Calculated properties

Compound & Space group & Theory & Total spin moment [μB/formula unit] \\
\hline
Au3 O3 Y1 & P1, #1 & r²SCAN & 0.06 \\